DFT results

compound & space group & system & method & remark & result \\
\hline
K2TiF6 (potassium hexafluorotitanate) & P63mc, no. 186 & CB electrons & HSE06+SOC & The electrons are so heavy that they may hop rather than move in bands, which the calculation assumes & Seebeck coefficient at 600 K (doping 1e+18 per cm³) -922 μV/K; Seebeck coefficient at 600 K (doping 1e+19 per cm³) -724 μV/K; Seebeck coefficient at 600 K (doping 1e+20 per cm³) -525 μV/K; Seebeck coefficient at 600 K (doping 1e+21 per cm³) -325 μV/K \\
MgSiO3 & Pbcn & electrons & r²SCAN+SOC & - & Seebeck coefficient at 600 K (doping 1e+18 per cm³) -479 μV/K; Seebeck coefficient at 600 K (doping 1e+19 per cm³) -284 μV/K; Seebeck coefficient at 600 K (doping 1e+20 per cm³) -113 μV/K \\
C4H6AgN3O3S & P-1, no. 2 & mobile holes (h⁺) & HSE06+SOC & The holes are so heavy that they may hop rather than move in bands, which the calculation assumes & Seebeck coefficient at 600 K (doping 1e+18 per cm³) 807 μV/K; Seebeck coefficient at 600 K (doping 1e+19 per cm³) 608 μV/K; Seebeck coefficient at 600 K (doping 1e+20 per cm³) 410 μV/K; Seebeck coefficient at 600 K (doping 1e+21 per cm³) 209 μV/K \\
Sc2VO4(AsO4) & I-4m2, no. 119 & CB electrons & HSE06+SOC & - & Seebeck coefficient at 600 K (doping 1e+18 per cm³) -658 μV/K; Seebeck coefficient at 600 K (doping 1e+19 per cm³) -460 μV/K; Seebeck coefficient at 600 K (doping 1e+20 per cm³) -266 μV/K; Seebeck coefficient at 600 K (doping 1e+21 per cm³) -102 μV/K \\
Sr2La2O5 & Cmce, no. 64 & CB electrons & HSE06+SOC & - & Seebeck coefficient at 600 K (doping 1e+18 per cm³) -626 μV/K; Seebeck coefficient at 600 K (doping 1e+19 per cm³) -429 μV/K; Seebeck coefficient at 600 K (doping 1e+20 per cm³) -235 μV/K; Seebeck coefficient at 600 K (doping 1e+21 per cm³) -72 μV/K \\
Ba2MgC6O6N6 & R-3, no. 148 & CB electrons & r²SCAN+SOC & - & Seebeck coefficient at 600 K (doping 1e+18 per cm³) -746 μV/K; Seebeck coefficient at 600 K (doping 1e+19 per cm³) -547 μV/K; Seebeck coefficient at 600 K (doping 1e+20 per cm³) -350 μV/K; Seebeck coefficient at 600 K (doping 1e+21 per cm³) -159 μV/K \\
CaAl2O4 (monocalcium aluminate) & P21/m, no. 11 & mobile holes (h⁺) & r²SCAN+SOC & - & Seebeck coefficient at 600 K (doping 1e+18 per cm³) 669 μV/K; Seebeck coefficient at 600 K (doping 1e+19 per cm³) 471 μV/K; Seebeck coefficient at 600 K (doping 1e+20 per cm³) 275 μV/K; Seebeck coefficient at 600 K (doping 1e+21 per cm³) 110 μV/K \\
DySb & Fm-3m & electrons & r²SCAN+SOC & The undoped crystal's own electrons and holes change the coefficient by 10 μV/K or more up to 10²⁰ per cm³ at 300 K, up to 10²¹ at 600 K and up to 10²¹ at 900 K, and the second set's often at heavier doping and lower temperature too. Those values hang on the overlap, and on giving electrons and holes the same relaxation time. r2SCAN can close a real gap. In the DFT code and without spin-orbit coupling, HSE06 gives these bands no gap & Seebeck coefficient at 600 K (doping 1e+18 per cm³) -13 μV/K; Seebeck coefficient at 600 K (doping 1e+19 per cm³) -13 μV/K; Seebeck coefficient at 600 K (doping 1e+20 per cm³) -14 μV/K; Seebeck coefficient at 600 K (doping 1e+21 per cm³) -19 μV/K \\
RhV3O9 & C2/c, no. 15 & mobile holes (h⁺) & HSE06+SOC & - & Seebeck coefficient at 600 K (doping 1e+18 per cm³) 751 μV/K; Seebeck coefficient at 600 K (doping 1e+19 per cm³) 552 μV/K; Seebeck coefficient at 600 K (doping 1e+20 per cm³) 353 μV/K; Seebeck coefficient at 600 K (doping 1e+21 per cm³) 147 μV/K \\
YAsTe & Pnma & holes & r²SCAN+SOC & The undoped crystal's own electrons and holes change the coefficient by 10 μV/K or more up to 10²¹ per cm³ at 300 K, up to 10²¹ at 600 K and up to 10²¹ at 900 K, and the second set's often at heavier doping and lower temperature too. Those values, of which some even have their sign reversed, hang on the overlap, and on giving electrons and holes the same relaxation time. r2SCAN can close a real gap. HSE06 gives these bands no gap & Seebeck coefficient at 600 K (doping 1e+18 per cm³) -23 μV/K; Seebeck coefficient at 600 K (doping 1e+19 per cm³) -22 μV/K; Seebeck coefficient at 600 K (doping 1e+20 per cm³) -19 μV/K \\
Ni2Sc2O7 & Fd-3m, no. 227 & CB electrons & r²SCAN+U+SOC & The undoped crystal's own electrons and holes change the coefficient by 10 μV/K or more up to 10¹⁹ per cm³ at 900 K, and the second set's often at heavier doping and lower temperature too. Those values hang on the gap, and on giving electrons and holes the same relaxation time. HSE06 gives these bands a gap of 1.99 eV & Seebeck coefficient at 600 K (doping 1e+18 per cm³) -643 μV/K; Seebeck coefficient at 600 K (doping 1e+19 per cm³) -445 μV/K; Seebeck coefficient at 600 K (doping 1e+20 per cm³) -252 μV/K; Seebeck coefficient at 600 K (doping 1e+21 per cm³) -94 μV/K \\
TlVO3 & Pbcm & electrons & r²SCAN+SOC & The electrons are so heavy that they may hop rather than move in bands, which the calculation assumes & Seebeck coefficient at 600 K (doping 1e+18 per cm³) -807 μV/K; Seebeck coefficient at 600 K (doping 1e+19 per cm³) -609 μV/K; Seebeck coefficient at 600 K (doping 1e+20 per cm³) -411 μV/K; Seebeck coefficient at 600 K (doping 1e+21 per cm³) -214 μV/K \\
rutile germanium dioxide & P42/mnm, no. 136 & mobile holes (h⁺) & HSE06+SOC & - & Seebeck coefficient at 600 K (doping 1e+18 per cm³) 624 μV/K; Seebeck coefficient at 600 K (doping 1e+19 per cm³) 426 μV/K; Seebeck coefficient at 600 K (doping 1e+20 per cm³) 235 μV/K; Seebeck coefficient at 600 K (doping 1e+21 per cm³) 88 μV/K \\
Ba2ZnBi2 & Ibam, no. 72 & CB electrons & r²SCAN+SOC & The undoped crystal's own electrons and holes change the coefficient by 10 μV/K or more up to 10²⁰ per cm³ at 300 K, up to 10²⁰ at 600 K and up to 10²¹ at 900 K, and the second set's often at heavier doping and lower temperature too. Those values, of which some even have their sign reversed, hang on the overlap, and on giving electrons and holes the same relaxation time. r2SCAN can close a real gap. HSE06 gives these bands no gap & Seebeck coefficient at 600 K (doping 1e+18 per cm³) 19 μV/K; Seebeck coefficient at 600 K (doping 1e+19 per cm³) 15 μV/K; Seebeck coefficient at 600 K (doping 1e+20 per cm³) -27 μV/K; Seebeck coefficient at 600 K (doping 1e+21 per cm³) -78 μV/K \\
LiIrSn4 & I4/mcm, no. 140 & CB electrons & HSE06+SOC & - & Seebeck coefficient at 600 K (doping 1e+18 per cm³) -20 μV/K; Seebeck coefficient at 600 K (doping 1e+19 per cm³) -20 μV/K; Seebeck coefficient at 600 K (doping 1e+20 per cm³) -24 μV/K; Seebeck coefficient at 600 K (doping 1e+21 per cm³) -34 μV/K \\
ordered Cd0.5Zn0.5Te & R3m, no. 160 & CB electrons & r²SCAN+SOC & - & Seebeck coefficient at 600 K (doping 1e+18 per cm³) -303 μV/K; Seebeck coefficient at 600 K (doping 1e+19 per cm³) -132 μV/K; Seebeck coefficient at 600 K (doping 1e+20 per cm³) -49 μV/K \\
Sr2ZnAsP & Cmc21 & electrons & r²SCAN+SOC & - & Seebeck coefficient at 600 K (doping 1e+18 per cm³) -483 μV/K; Seebeck coefficient at 600 K (doping 1e+19 per cm³) -296 μV/K; Seebeck coefficient at 600 K (doping 1e+20 per cm³) -144 μV/K; Seebeck coefficient at 600 K (doping 1e+21 per cm³) -63 μV/K \\
Zn2SiO4 & R-3 & electrons & HSE06+SOC & - & Seebeck coefficient at 600 K (doping 1e+18 per cm³) -465 μV/K; Seebeck coefficient at 600 K (doping 1e+19 per cm³) -270 μV/K; Seebeck coefficient at 600 K (doping 1e+20 per cm³) -104 μV/K \\
weberite-type Ag2MgGaF7 & - & CB electrons & HSE06+SOC & - & Seebeck coefficient at 600 K (doping 1e+18 per cm³) -505 μV/K; Seebeck coefficient at 600 K (doping 1e+19 per cm³) -309 μV/K; Seebeck coefficient at 600 K (doping 1e+20 per cm³) -132 μV/K \\
Ge(SO3)2 & P21/c, no. 14 & CB electrons & HSE06+SOC & - & Seebeck coefficient at 600 K (doping 1e+18 per cm³) -522 μV/K; Seebeck coefficient at 600 K (doping 1e+19 per cm³) -325 μV/K; Seebeck coefficient at 600 K (doping 1e+20 per cm³) -145 μV/K \\
KMo3S3 & P63/m & holes & r²SCAN+SOC & The undoped crystal's own electrons and holes change the coefficient by 10 μV/K or more up to 10²⁰ per cm³ at 300 K, up to 10²⁰ at 600 K and up to 10²⁰ at 900 K, and the second set's often at heavier doping and lower temperature too. Those values, of which some even have their sign reversed, hang on the overlap, and on giving electrons and holes the same relaxation time. r2SCAN can close a real gap. HSE06 gives these bands no gap & Seebeck coefficient at 600 K (doping 1e+18 per cm³) -2 μV/K; Seebeck coefficient at 600 K (doping 1e+19 per cm³) -1 μV/K; Seebeck coefficient at 600 K (doping 1e+20 per cm³) 4 μV/K \\
La2Pt2O7 & Fd-3m, no. 227 & mobile holes (h⁺) & HSE06+SOC & The holes are so heavy that they may hop rather than move in bands, which the calculation assumes & Seebeck coefficient at 600 K (doping 1e+18 per cm³) 854 μV/K; Seebeck coefficient at 600 K (doping 1e+19 per cm³) 656 μV/K; Seebeck coefficient at 600 K (doping 1e+20 per cm³) 458 μV/K; Seebeck coefficient at 600 K (doping 1e+21 per cm³) 259 μV/K \\
SrHfO3 (strontium hafnate) & R-3c, no. 167 & mobile holes (h⁺) & r²SCAN+SOC & - & Seebeck coefficient at 600 K (doping 1e+18 per cm³) 844 μV/K; Seebeck coefficient at 600 K (doping 1e+19 per cm³) 646 μV/K; Seebeck coefficient at 600 K (doping 1e+20 per cm³) 448 μV/K; Seebeck coefficient at 600 K (doping 1e+21 per cm³) 254 μV/K \\
Mo2TeSe2S & P3m1, no. 156 & mobile holes (h⁺) & r²SCAN+SOC & The undoped crystal's own electrons and holes change the coefficient by 10 μV/K or more up to 10²⁰ per cm³ at 300 K, up to 10²⁰ at 600 K and up to 10²¹ at 900 K, and the second set's often at heavier doping and lower temperature too. Those values hang on the overlap, and on giving electrons and holes the same relaxation time. r2SCAN can close a real gap. HSE06 gives these bands no gap & Seebeck coefficient at 600 K (doping 1e+20 per cm³) 42 μV/K; Seebeck coefficient at 600 K (doping 1e+21 per cm³) 45 μV/K \\
Cs2NaHoCl6 & Fm-3m, no. 225 & CB electrons & HSE06 & - & Seebeck coefficient at 600 K (doping 1e+18 per cm³) -736 μV/K; Seebeck coefficient at 600 K (doping 1e+19 per cm³) -538 μV/K; Seebeck coefficient at 600 K (doping 1e+20 per cm³) -342 μV/K; Seebeck coefficient at 600 K (doping 1e+21 per cm³) -159 μV/K \\
SbAsSe3 & P21/m, no. 11 & CB electrons & r²SCAN+SOC & The undoped crystal's own electrons and holes change the coefficient by 10 μV/K or more up to 10¹⁹ per cm³ at 600 K and up to 10²⁰ at 900 K, and the second set's often at heavier doping and lower temperature too. Those values hang on the gap, and on giving electrons and holes the same relaxation time. r2SCAN usually makes a gap too narrow. HSE06 gives these bands a gap of 0.54 eV & Seebeck coefficient at 600 K (doping 1e+18 per cm³) -113 μV/K; Seebeck coefficient at 600 K (doping 1e+19 per cm³) -295 μV/K; Seebeck coefficient at 600 K (doping 1e+20 per cm³) -216 μV/K; Seebeck coefficient at 600 K (doping 1e+21 per cm³) -104 μV/K \\
SrGaAlTe4 & P4/nbm, no. 125 & CB electrons & r²SCAN+SOC & - & Seebeck coefficient at 600 K (doping 1e+18 per cm³) -415 μV/K; Seebeck coefficient at 600 K (doping 1e+19 per cm³) -224 μV/K; Seebeck coefficient at 600 K (doping 1e+20 per cm³) -79 μV/K \\
InTiF5 & Immm & electrons & r²SCAN+U+SOC & The electrons are so heavy that they may hop rather than move in bands, which the calculation assumes & Seebeck coefficient at 600 K (doping 1e+18 per cm³) -817 μV/K; Seebeck coefficient at 600 K (doping 1e+19 per cm³) -618 μV/K; Seebeck coefficient at 600 K (doping 1e+20 per cm³) -420 μV/K; Seebeck coefficient at 600 K (doping 1e+21 per cm³) -222 μV/K \\
Ti3Ni4Bi2Sb2 & I-42m & electrons & HSE06+SOC & - & Seebeck coefficient at 600 K (doping 1e+18 per cm³) -525 μV/K; Seebeck coefficient at 600 K (doping 1e+19 per cm³) -454 μV/K; Seebeck coefficient at 600 K (doping 1e+20 per cm³) -265 μV/K; Seebeck coefficient at 600 K (doping 1e+21 per cm³) -108 μV/K \\
Ba2SrO3 & Fddd, no. 70 & mobile holes (h⁺) & r²SCAN+SOC & - & Seebeck coefficient at 600 K (doping 1e+18 per cm³) 777 μV/K; Seebeck coefficient at 600 K (doping 1e+19 per cm³) 579 μV/K; Seebeck coefficient at 600 K (doping 1e+20 per cm³) 380 μV/K; Seebeck coefficient at 600 K (doping 1e+21 per cm³) 180 μV/K \\
BaBi6O4(PO4)4 & P-1, no. 2 & mobile holes (h⁺) & r²SCAN+SOC & - & Seebeck coefficient at 600 K (doping 1e+18 per cm³) 774 μV/K; Seebeck coefficient at 600 K (doping 1e+19 per cm³) 576 μV/K; Seebeck coefficient at 600 K (doping 1e+20 per cm³) 378 μV/K; Seebeck coefficient at 600 K (doping 1e+21 per cm³) 184 μV/K \\
TeSe2O6 & P21/c & holes & HSE06+SOC & - & Seebeck coefficient at 600 K (doping 1e+18 per cm³) 615 μV/K; Seebeck coefficient at 600 K (doping 1e+19 per cm³) 417 μV/K; Seebeck coefficient at 600 K (doping 1e+20 per cm³) 226 μV/K; Seebeck coefficient at 600 K (doping 1e+21 per cm³) 65 μV/K \\